Calculated properties

rutile tin(IV) oxide, complex of aluminum substituting for tin and gallium substituting for tin / HSE06 / E_bind (positive if bound) for Al_Sn^{×} + Ga_Sn′ ⇌ (Al_Sn–Ga_Sn)′ 0.37 eV / E_bind (positive if bound) for Al_Sn′ + Ga_Sn′ ⇌ (Al_Sn–Ga_Sn)′′ -0.40 eV
cubic MgSe (100)/cubic Ca3SnO (110) / r2SCAN+rVV10 / ideal work of separation (W_sep) 0.699 J m⁻² / minimum distance across the interface d_min 2.76 Å / interface dipole Δ 0.328 eV
β-anhydrous magnesium sulfate / r²SCAN / rms displacement of Mg along the a axis at 298 K 0.087 Å / √⟨u_b²⟩ of Mg at 298 K 0.087 Å / u_rms of Mg along c at 298 K 0.089 Å / rms displacement of S along the a axis at 298 K 0.072 Å / √⟨u_b²⟩ of S at 298 K 0.076 Å / u_rms of S along c at 298 K 0.081 Å
monoclinic Ca2TeO5 (C2/c, #15) / HSE06 / calculated band gap Eg 4.48 eV